DFT results

| compound | space group | theory | pressure derivative of the band gap [meV/GPa] | calculated band gap volume deformation potential [eV] | calculated volume deformation potential of the minimum direct band gap [eV] | volume scaling exponent of the magnetic moment | B [GPa] |
|---|---|---|---|---|---|---|---|
| ilmenite-type MnVO$_{3}$ | P-1 | r2SCAN+U | -11.6 | 1.90 | 2.03 | 0.19 | 163 |